First-principles data

[r²SCAN+rVV10] PrNi2Bi2 (space group P4/nmm): cell volume (Z = 2) = 214.6 Å³
[OFR2] TaSi4C5 (space group P3m1): conventional cell volume = 112.1 Å³, number of atoms in the cell = 10, volume per atom = 11.21 Å³
[DFT-PBEsol] CaMgSi (space group P4/nmm): unit cell volume (Z = 2) = 137.0 Å³
[DFT-PBEsol] YCuOTe (space group P3m1): cell volume V = 81.81 Å³, number of formula units Z = 1, volume per atom = 20.45 Å³